Calculated properties

MgCaO2 (space group Pmmn) / mBEEF / volume of the conventional unit cell 94.24 Å³ / number of formula units Z 2
Pd₆PtFe (space group No. 63) / GGA-PBE / volume of the conventional unit cell (Z = 4) 482.3 Å³